Computed values

* PdBiTe (P213): optB88-vdW near-Fermi-level density of states (DOS, window half-width ≈ 0.4 eV) 0.451 states/eV per atom
* Pd₇In (Fm3̄m), point defect Hg(In), sublattice concentration 1/4: DFT-HSE06 near-Fermi-level density of states (DOS, window half-width ≈ 0.4 eV) 0.940 states/eV per atom
* YBa₂Ag₃O₆ (P4/mmm): r2SCAN-L near-Fermi-level density of states (DOS, window half-width ≈ 0.4 eV) 0.119 states/eV per atom
* Fe₆Pt₃PdNi₂ (P4/mmm): DFT-HSE06 near-Fermi-level density of states (DOS, window half-width ≈ 0.4 eV) 0.458 states/eV per atom, spin polarization around the Fermi energy -54.07 %, largest local magnetic moment (spin contribution) 3.391 Bohr magnetons
* Pt₉ZnSn₂ (P4/mmm), point defect Pb(Sn), sublattice concentration 1/8: DFT-HSE06 near-Fermi-level density of states (DOS, window half-width ≈ 0.4 eV) 0.435 states/eV per atom
* (010) RuSb surface (Pnma), 5.7-Å-thick slab: DFT-PBEsol near-Fermi-level density of states (DOS, window half-width ≈ 0.4 eV) 1.167 states/eV per atom
* LaIrCu (C2/m), neutral point defect Hᵢ, 36-atom host supercell: DFT-r2SCAN near-Fermi-level density of states (DOS, window half-width ≈ 0.4 eV) 0.486 states/eV per atom
* Y₈Ge₃PS₄ (R3̄m), neutral point defect S(Ge), 32-atom host supercell: r2SCAN+SOC near-Fermi-level density of states (DOS, window half-width ≈ 0.4 eV) 0.231 states/eV per atom
* ordered Ta₀.₁₈₇₅Nb₀.₈₁₂₅ (Amm2), neutral point defect Nb(Ta) (next to 6 Nb and 2 Ta), 32-atom host supercell: DFT-r2SCAN near-Fermi-level density of states (DOS, window half-width ≈ 0.4 eV) 1.355 states/eV per atom
* CuPdAu₇ (P312): rSCAN near-Fermi-level density of states (DOS, window half-width ≈ 0.4 eV) 0.294 states/eV per atom
* TaWZr2S8 (P3m1): DFT (LDA) near-Fermi-level density of states (DOS, window half-width ≈ 0.4 eV) 0.367 states/eV per atom
* TiNbCN (C2/m), point defect Sn(Ti) (next to 5 C and 1 N), sublattice concentration 1/12: DFT-PBEsol near-Fermi-level density of states (DOS, window half-width ≈ 0.4 eV) 0.358 states/eV per atom